Calculated properties

Q: What does r2SCAN meta-GGA give for trigonal CaDyF$_{6}$Na [P3, No. 143]?
A: The Dy–F nearest-neighbor distance is 2.27 Å, the Na–F nearest-neighbor distance is 2.28 Å and the Ca–F nearest-neighbor distance is 2.37 Å.

Task: estimate the r2SCAN meta-GGA result for rhombohedral Ag$_{3}$Bi$_{3}$S$_{8}$Zr [R$\bar{3}$m, No. 166].
Answer: pressure coefficient of the band gap dE_g/dP -28.2 meV/GPa, calculated V(dE_g/dV) 1.60 eV, calculated dE_g^dir/d ln V 3.19 eV and hydrostatic bulk modulus 56.8 GPa